DFT results

tetragonal AlZr$_{2}$ScN (space group P4/mmm) was studied in DFT-r2SCAN, where its heat of formation equals -1.05 eV per atom.
Within r2SCAN+rVV10, tetragonal CrTeI (space group I4$_{1}$md) is found to have a heat of formation of -0.54 eV per atom.
orthorhombic CoMn$_{5}$LiP$_{4}$ (space group Amm2) was studied in DFT-r2SCAN, where its heat of formation equals -0.58 eV per atom.
rhombohedral GaIrCaBa (space group R3m) was studied in r2SCAN+SOC, where its heat of formation equals -0.48 eV per atom.
triclinic C$_{20}$H$_{34}$N$_{2}$NiO$_{4}$P$_{2}$S$_{4}$ (space group P$\bar{1}$) was studied in r2SCAN+rVV10, where its heat of formation equals -0.28 eV per atom.
Within DFT-r2SCAN, orthorhombic In$_{2}$Zn$_{3}$Y$_{3}$ (space group Cmcm) is found to have a heat of formation of -0.50 eV per atom.
monoclinic Ir$_{2}$NiMg (space group C2/m) was studied in DFT-r2SCAN, where its heat of formation equals -0.14 eV per atom.
monoclinic TiCuTlTe$_{3}$ (space group P2$_{1}$/m) was studied in r2SCAN+rVV10, where its heat of formation equals -0.55 eV per atom.
hexagonal Ga$_{3}$SmK$_{3}$B$_{12}$S$_{12}$I (space group P6$_{3}$22) was studied in DFT-r2SCAN, where its heat of formation equals -0.94 eV per atom.
orthorhombic Mo$_{2}$TiGe$_{6}$ (space group C222) was studied in DFT-r2SCAN, where its heat of formation equals -0.18 eV per atom.
rhombohedral Sn$_{2}$Ag$_{4}$Te$_{5}$ (space group R$\bar{3}$m) was studied in r2SCAN+rVV10, where its heat of formation equals -0.09 eV per atom.
Within DFT-r2SCAN, cubic Ta$_{3}$ZrC$_{4}$ (space group Pm$\bar{3}$m) is found to have a heat of formation of -0.77 eV per atom.
Within DFT-r2SCAN, CuScZrS4 (space group Imma) is found to have a heat of formation of -1.65 eV per atom.
rhombohedral Sn$_{2}$PtSe$_{6}$ (space group R$\bar{3}$) was studied in HSE06+D3, where its heat of formation equals -0.47 eV per atom.
Within r2SCAN+rVV10, Na2Mg3F8 (space group Cmcm) is found to have a heat of formation of -3.56 eV per atom.
Within r2SCAN+rVV10, trigonal Al$_{2}$Cr$_{3}$NbC$_{2}$ (space group P3m1) is found to have a heat of formation of -0.18 eV per atom.